LiInSe2 in Pna21, (010) surface, atoms: as cut by HSE06, as a correction to r2SCAN+rVV10 → surface ionisation energy by HSE06 5.90 eV, surface electron affinity by HSE06 3.24 eV
Cu2CdSiTe2S2 in C2, (100) surface by HSE06, as a correction to r2SCAN+rVV10 → surface ionisation energy by HSE06 5.07 eV, surface electron affinity by HSE06 at the most stable face 3.41 eV
ErVO4 in I41/a, (001) surface by HSE06, as a correction to r2SCAN+rVV10 (remark: 4f levels left out) → surface ionisation energy by HSE06 8.39 eV, surface electron affinity by HSE06 at the most stable face 4.13 eV
MgRb2SiTe2Se2(010) in #42 by HSE06, as a correction to r2SCAN+rVV10 → surface ionisation energy by HSE06 3.87 eV, surface electron affinity by HSE06 at the most stable face 1.28 eV